Simulation summary

1. Mo3N2 in R-3m: r2SCAN unit cell volume (hexagonal axes) 168.1 Å³, number of atoms in the cell 15
2. SbVO4 in Pbcn: MACE-MPA-0 (machine-learned potential) unit cell volume 337.7 Å³, number of formula units Z 4
3. Ti3Cu2In3 in P-62m: rVV10 unit cell volume 142.4 Å³, number of atoms in the cell 8, volume per atom 17.80 Å³
4. Pd3Sn4 in R-3m: PBEsol unit cell volume (hexagonal axes) 436.2 Å³, number of formula units Z 3
5. Ca2Ag3Ga3 in Pm: PBE unit cell volume (Z = 1) 172.0 Å³
6. strontium peroxide in R-3: r2SCAN unit cell volume (hexagonal axes, Z = 18) 1131 Å³, volume per atom 20.95 Å³
7. Hf4Ni4BiSb3 in Amm2: rVV10 unit cell volume 524.0 Å³, number of atoms in the cell 24
8. ordered PdPtNi2Si1.5Ge0.5 in Pm: PBEsol unit cell volume (12 atoms) 152.4 Å³
9. TiMoNiAl in F-43m: HSE06 unit cell volume (16 atoms) 222.3 Å³
10. Sr4Ag in Fmmm: r2SCAN unit cell volume 895.0 Å³, number of atoms in the cell 20, volume per atom 44.75 Å³
11. Cd2HfZrN4 in Cmmm: PBEsol unit cell volume 195.7 Å³, number of formula units Z 2
12. VAl in P4/mmm: SevenNet-l3i5 (machine-learned potential) unit cell volume 28.62 Å³, number of formula units Z 1, volume per atom 14.31 Å³
13. Ba3Y2O6 in I4/mmm: PBEsol unit cell volume 401.9 Å³, number of atoms in the cell 22, volume per atom 18.27 Å³
14. Mg3Sc4Ta in P4/mmm: r2SCAN unit cell volume (8 atoms) 180.5 Å³
15. Ca4AlSn8 in Pmm2: r2SCAN unit cell volume (13 atoms) 362.2 Å³
16. NiRh6Ir5 in Cmmm: r2SCAN unit cell volume 328.6 Å³, number of atoms in the cell 24, volume per atom 13.69 Å³